Calculated properties

Ga₂TeSe₂ (space group P1), -2.4% biaxial strain in the (001) plane | r2SCAN | cell parameter a 6.733 Å | lattice parameter b 6.761 Å | lattice parameter c 6.963 Å | ρ 5.329 g/cc | avg. NN distance r_NN 2.419 Å | shortest Se–neighbor distance in the first coordination shell 2.331 Å
Pb3CdSSe3 (space group P1), Cu substituting for Cd, 1 in 4 | r2SCAN | cell parameter a 4.223 Å | lattice parameter b 7.402 Å | lattice parameter c 7.341 Å | relative variation of the volume per atom -0.344 %
Ga₆P₂AsSb₃ (space group P3m1), +1.2% uniaxial strain along [0001] | r2SCAN | cell parameter a 4.120 Å | lattice parameter c 20.46 Å | ρ 5.084 g/cc | avg. NN distance r_NN 2.487 Å | shortest Ga–neighbor distance in the first coordination shell 2.379 Å | distance from Ga to its farthest first-shell neighbor 2.679 Å
Ti₄Ta₄SiGe₃ (space group Amm2), +1.2% biaxial strain in the (100) plane | PBEsol | cell parameter a 5.288 Å | lattice parameter b 5.377 Å | lattice parameter c 14.25 Å | ρ 9.518 g/cc | avg. NN distance r_NN 2.626 Å | shortest Ge–neighbor distance in the first coordination shell 2.616 Å
Na4Y2ScInS8 (space group C2/m), +3% biaxial strain in the (100) plane | r2SCAN | cell parameter a 13.39 Å | lattice parameter b 8.011 Å | lattice parameter c 8.216 Å | ρ 3.158 g/cc | avg. NN distance r_NN 2.700 Å | shortest Y–neighbor distance in the first coordination shell 2.715 Å
Fe₃ZnAl₄ (space group P4/mmm), substitutional Hg on the Zn site, 1 in 4 | r2SCAN (remark: doubtful) | cell parameter a 4.054 Å | lattice parameter c 6.349 Å | average nearest-neighbor distance at the 14-coordinate dopant site 2.857 Å | relative variation of the volume per atom 1.819 %
MgCd₂ZnTe₄ (space group R3m) | r2SCAN | cell parameter a 4.536 Å | lattice parameter c 44.71 Å | ρ 5.158 g/cc | avg. NN distance r_NN 2.759 Å
Fe₄HfSi₃ (space group P4/mmm), -2% biaxial strain in the (001) plane | r2SCAN | cell parameter a 3.910 Å | lattice parameter c 5.805 Å | ρ 9.094 g/cc | avg. NN distance r_NN 2.401 Å | shortest Fe–neighbor distance in the first coordination shell 2.365 Å | distance from Fe to its farthest first-shell neighbor 3.144 Å